{"compound": "rhombohedral GaNdTe2", "space_group": "R-3m", "method": "DFT-r2SCAN", "compression modulus [GPa]": 31}